Simulation summary

1. MgZr3Ti (C2/m): DFT-r2SCAN electric field gradient Vzz at Mg 0.97 ×10²¹ V/m², electric field gradient asymmetry η at the magnesium nucleus 0.97, abs(CQ) for Mg 4.65 MHz, highest Mg NQR frequency 1.24 MHz, electric field gradient Vzz at Ti 0.88 ×10²¹ V/m², electric field gradient asymmetry η at the titanium nucleus 0.62
2. NiRh₄Pt₄ (I4/mmm): DFT-r2SCAN electric field gradient Vzz at Ni 3.59 ×10²¹ V/m², electric field gradient asymmetry η at the nickel nucleus 0.00, abs(CQ) for Ni 14.1 MHz, highest Ni NQR frequency 7.03 MHz, electric field gradient asymmetry η at the rhodium nucleus 0.46
3. NaCr₃O₈ (C2/m): r2SCAN+U electric field gradient Vzz at Na -0.73 ×10²¹ V/m², electric field gradient asymmetry η at the sodium nucleus 0.87, abs(CQ) for Na 1.84 MHz, highest Na NQR frequency 1.03 MHz
4. Cs₂NaIrH₆ (P3̄m1): DFT-r2SCAN electric field gradient Vzz at Cs 11.3 ×10²¹ V/m², electric field gradient asymmetry η at the cesium nucleus 0.00, abs(CQ) for Cs 0.939 MHz, highest Cs NQR frequency 0.201 MHz, electric field gradient Vzz at Na -3.93 ×10²¹ V/m², electric field gradient asymmetry η at the sodium nucleus 0.00
5. BaAgZrF₇ (Pnma): DFT-r2SCAN electric field gradient Vzz at Zr 7.05 ×10²¹ V/m², electric field gradient asymmetry η at the zirconium nucleus 0.64, abs(CQ) for Zr 30.0 MHz, highest Zr NQR frequency 8.42 MHz
6. Cs2Li2SnBr6 (C2/m): r2SCAN+rVV10 electric field gradient Vzz at Cs -1.05 ×10²¹ V/m², electric field gradient asymmetry η at the cesium nucleus 0.26, abs(CQ) for Cs 0.087 MHz, highest Cs NQR frequency 0.019 MHz, electric field gradient Vzz at Li 0.23 ×10²¹ V/m², electric field gradient asymmetry η at the lithium nucleus 0.04
7. BiIn2GaI6 (R3): r2SCAN+rVV10 electric field gradient Vzz at Bi 0.31 ×10²¹ V/m², electric field gradient asymmetry η at the bismuth nucleus 0.00, abs(CQ) for Bi 3.12 MHz, highest Bi NQR frequency 0.520 MHz, electric field gradient Vzz at Ga 0.36 ×10²¹ V/m², electric field gradient asymmetry η at the gallium nucleus 0.00
8. CaMg₂Ag₃ (P4/mmm): DFT-r2SCAN electric field gradient Vzz at Ca -1.47 ×10²¹ V/m², electric field gradient asymmetry η at the calcium nucleus 0.00, abs(CQ) for Ca 1.45 MHz, highest Ca NQR frequency 0.312 MHz, electric field gradient Vzz at Mg 0.22 ×10²¹ V/m², electric field gradient asymmetry η at the magnesium nucleus 0.00
9. Hf₃Co₄Si₄ (Immm): DFT-r2SCAN electric field gradient Vzz at Co -4.43 ×10²¹ V/m², electric field gradient asymmetry η at the cobalt nucleus 0.43, abs(CQ) for Co 45.0 MHz, highest Co NQR frequency 9.46 MHz
10. TaPd4Cu (C2/m): DFT-r2SCAN electric field gradient Vzz at Ta 8.17 ×10²¹ V/m², electric field gradient asymmetry η at the tantalum nucleus 0.89, abs(CQ) for Ta 626 MHz, highest Ta NQR frequency 123 MHz, electric field gradient Vzz at Cu 4.36 ×10²¹ V/m², electric field gradient asymmetry η at the copper nucleus 0.23
11. Li₃TeSe₃Cl (R3m): r2SCAN+rVV10 electric field gradient Vzz at Se 52.6 ×10²¹ V/m², electric field gradient asymmetry η at the selenium nucleus 0.02, electric field gradient Vzz at Cl -2.25 ×10²¹ V/m², electric field gradient asymmetry η at the chlorine nucleus 0.00, abs(CQ) for Cl 4.44 MHz, highest Cl NQR frequency 2.22 MHz
12. CeVF₆ (C2/m): r2SCAN+U electric field gradient Vzz at V 8.49 ×10²¹ V/m², electric field gradient asymmetry η at the vanadium nucleus 0.05, abs(CQ) for V 10.7 MHz, highest V NQR frequency 2.29 MHz
13. Ag₂SbSe₃ (Cmc2₁): r2SCAN+rVV10 electric field gradient Vzz at Ag 5.29 ×10²¹ V/m², electric field gradient asymmetry η at the silver nucleus 0.53, electric field gradient Vzz at Sb -12.1 ×10²¹ V/m², electric field gradient asymmetry η at the antimony nucleus 0.08, abs(CQ) for Sb 159 MHz, highest Sb NQR frequency 47.6 MHz
14. MnInSn2Se4 (P2/m): r2SCAN+rVV10 electric field gradient Vzz at Mn -0.41 ×10²¹ V/m², electric field gradient asymmetry η at the manganese nucleus 0.83, abs(CQ) for Mn 3.24 MHz, highest Mn NQR frequency 0.881 MHz, electric field gradient Vzz at In 1.49 ×10²¹ V/m², electric field gradient asymmetry η at the indium nucleus 0.48
15. Hf9W4Se (P63/mmc): DFT-r2SCAN electric field gradient Vzz at Se -6.51 ×10²¹ V/m², electric field gradient asymmetry η at the selenium nucleus 0.00
16. K₃Sc₃NpTe₈ (R3̄m): r2SCAN+rVV10 electric field gradient Vzz at K -1.05 ×10²¹ V/m², electric field gradient asymmetry η at the potassium nucleus 0.50, abs(CQ) for K 1.53 MHz, highest K NQR frequency 0.797 MHz, electric field gradient Vzz at Sc -0.39 ×10²¹ V/m², electric field gradient asymmetry η at the scandium nucleus 0.05
17. CaNiCN (P4/nmm): DFT-r2SCAN electric field gradient Vzz at Ca 0.57 ×10²¹ V/m², electric field gradient asymmetry η at the calcium nucleus 0.00, abs(CQ) for Ca 0.565 MHz, highest Ca NQR frequency 0.121 MHz, electric field gradient Vzz at Ni -1.60 ×10²¹ V/m², electric field gradient asymmetry η at the nickel nucleus 0.00
18. C16H8Ag2F6N2O4 (C2/c): r2SCAN+rVV10 electric field gradient Vzz at Ag -13.5 ×10²¹ V/m², electric field gradient asymmetry η at the silver nucleus 0.51, electric field gradient Vzz at N -6.64 ×10²¹ V/m², electric field gradient asymmetry η at the nitrogen nucleus 0.25, abs(CQ) for N 3.28 MHz, highest N NQR frequency 2.67 MHz
19. Zn2MnCl6 (C2/c): r2SCAN+U+rVV10 electric field gradient Vzz at Zn 2.06 ×10²¹ V/m², electric field gradient asymmetry η at the zinc nucleus 0.32, abs(CQ) for Zn 6.06 MHz, highest Zn NQR frequency 1.78 MHz, electric field gradient Vzz at Mn 1.25 ×10²¹ V/m², electric field gradient asymmetry η at the manganese nucleus 0.67
20. CrPSe (P2₁3): DFT-r2SCAN electric field gradient Vzz at Cr -0.137 ×10²¹ V/m², electric field gradient asymmetry η at the chromium nucleus 0.00, abs(CQ) for Cr 0.496 MHz, highest Cr NQR frequency 0.248 MHz, electric field gradient Vzz at P 13.5 ×10²¹ V/m², electric field gradient asymmetry η at the phosphorus nucleus 0.00
21. cobalt metastannate (CoSnO₃) (R3c): r2SCAN+U electric field gradient Vzz at Co 9.50 ×10²¹ V/m², electric field gradient asymmetry η at the cobalt nucleus 0.00, abs(CQ) for Co 96.5 MHz, highest Co NQR frequency 20.7 MHz, electric field gradient Vzz at Sn 2.11 ×10²¹ V/m², electric field gradient asymmetry η at the tin nucleus 0.00
22. LaSc₃Pt₂ (Pmc2₁): DFT-r2SCAN electric field gradient Vzz at La 10.6 ×10²¹ V/m², electric field gradient asymmetry η at the lanthanum nucleus 0.11, abs(CQ) for La 53.0 MHz, highest La NQR frequency 11.3 MHz
23. Ti₄CuZn₅ (P4/mmm): DFT-r2SCAN electric field gradient Vzz at Cu 0.73 ×10²¹ V/m², electric field gradient asymmetry η at the copper nucleus 0.00, abs(CQ) for Cu 3.86 MHz, highest Cu NQR frequency 1.93 MHz
24. PaRuZn₂ (P2₁/m): DFT-r2SCAN electric field gradient Vzz at Ru 26.7 ×10²¹ V/m², electric field gradient asymmetry η at the ruthenium nucleus 0.22, abs(CQ) for Ru 297 MHz, highest Ru NQR frequency 88.2 MHz, electric field gradient Vzz at Zn 2.44 ×10²¹ V/m², electric field gradient asymmetry η at the zinc nucleus 0.71
25. chromium selenide bromide (CrSeBr) (Pmmn): r2SCAN+rVV10 electric field gradient Vzz at Cr 2.92 ×10²¹ V/m², electric field gradient asymmetry η at the chromium nucleus 0.37, abs(CQ) for Cr 10.6 MHz, highest Cr NQR frequency 5.41 MHz, electric field gradient Vzz at Se 5.23 ×10²¹ V/m², electric field gradient asymmetry η at the selenium nucleus 0.95
26. Co₂Ni (Cmcm): DFT-r2SCAN electric field gradient Vzz at Co -0.56 ×10²¹ V/m², electric field gradient asymmetry η at the cobalt nucleus 0.46, abs(CQ) for Co 5.69 MHz, highest Co NQR frequency 1.19 MHz, electric field gradient Vzz at Ni -0.30 ×10²¹ V/m², electric field gradient asymmetry η at the nickel nucleus 0.85
27. SmRhH₆ (R3̄m): DFT-r2SCAN electric field gradient Vzz at Rh -1.08 ×10²¹ V/m², electric field gradient asymmetry η at the rhodium nucleus 0.00, electric field gradient Vzz at H 1.06 ×10²¹ V/m², electric field gradient asymmetry η at the hydrogen nucleus 0.33, abs(CQ) for H 0.074 MHz, highest H NQR frequency 0.061 MHz
28. Fe3Si2O8 (P21/c): r2SCAN+U electric field gradient Vzz at Si 2.50 ×10²¹ V/m², electric field gradient asymmetry η at the silicon nucleus 0.31
29. dipotassium hexafluorostannate (K₂SnF₆) (P3̄m1): DFT-r2SCAN electric field gradient Vzz at F 10.7 ×10²¹ V/m², electric field gradient asymmetry η at the fluorine nucleus 0.11
30. Sc₂Pt₃Si₂ (Pbam): DFT-r2SCAN electric field gradient Vzz at Sc -1.70 ×10²¹ V/m², electric field gradient asymmetry η at the scandium nucleus 0.64, abs(CQ) for Sc 9.04 MHz, highest Sc NQR frequency 1.85 MHz, electric field gradient Vzz at Si 2.13 ×10²¹ V/m²
31. calcium monoaluminate (CaAl₂O₄) (P2₁/m): DFT-r2SCAN electric field gradient Vzz at Ca 1.77 ×10²¹ V/m², electric field gradient asymmetry η at the calcium nucleus 0.94, abs(CQ) for Ca 1.75 MHz, highest Ca NQR frequency 0.338 MHz
32. Y₅Te₅Se₂ (C2/m): r2SCAN+rVV10 electric field gradient Vzz at Se -3.21 ×10²¹ V/m², electric field gradient asymmetry η at the selenium nucleus 0.21